Calculated properties

At the r²SCAN level, Sr2BN2F in Pnma shows an average self-force constant of Sr of 113 N/m, an average self-force constant of B of 586 N/m, an average self-force constant of N of 339 N/m and an average self-force constant of F of 69 N/m.

At the r²SCAN+rVV10 level, C14H15NO2S in P-1 shows a ΔE(VB1–VB2) of 0.00 eV.

At the DD-RSH-CAM level, a Te interstitial (Te_i) in chalcopyrite CuGaTe2 shows an ε(+1/0) − Ev of 0.19 eV, an Ec − ε(+1/0) of 1.55 eV, an ε(0/-1) − Ev of 1.40 eV, an Ec − ε(0/-1) of 0.34 eV, an ε(-1/-2) − Ev of 1.57 eV and an Ec − ε(-1/-2) of 0.17 eV.

At the r²SCAN level, ScCm2NbO7 in Imma shows a magnitude of the Cm spin magnetic moment with spin-orbit coupling of 6.15 μ_B.

According to r²SCAN, CeAl2 in Fd-3m has a mass density of 5.05 g/cm³. In experiments on it, the density is 4.924 g/cm³ (X-ray density).

According to r²SCAN, Cu2MgSiS4 in Pmn2_1 has a r2SCAN-calculated gap in the absence of spin-orbit effects of 2.22 eV. Experimentally, it has a band gap of 3.2 eV (orthorhombic).

According to r²SCAN, Sr3Ag3In8 in Immm has an average net Bader charge per Sr atom of 1.35 e, an average net Bader charge per Ag atom of -0.43 e and an average net Bader charge per In atom of -0.34 e.

At the r²SCAN level, CaAu5 on InAlAs2(001) shows an areal energy density of the interface of 0.25 J/m2.